Simulation summary

MgSc₂Zr (P4/mmm) / r²SCAN / volume of the unit cell (Z = 1) 95.23 Å³
Rh₂InSn (I4/mmm) / WC / unit cell volume 134.8 Å³ / number of atoms in the cell 8
BiSbN₂Cl₂ (Cmmm) / RPBE / cell volume (Z = 2) 252.8 Å³ / volume per atom 21.06 Å³
YRhCu₄ (Cmmm) / r²SCAN / conventional cell volume 177.7 Å³ / number of formula units Z 2